ZrCu5 [#216] | EAM (force field) | volume of the unit cell (24 atoms): 310.2 Å³
Ta6NbAl [#200] | r2SCAN | cell volume V (8 atoms): 142.8 Å³ | volume per atom: 17.85 Å³
ScHI2 [R3m] | rVV10 | volume of the conventional unit cell (hexagonal axes): 290.9 Å³ | number of formula units Z: 3 | volume per atom: 24.24 Å³
ordered Na2AlScTe1.5Se2.5 [#8] | PET-OMat-S (machine-learned potential) | unit cell volume: 802.2 Å³ | number of atoms in the cell: 32 | volume per atom: 25.07 Å³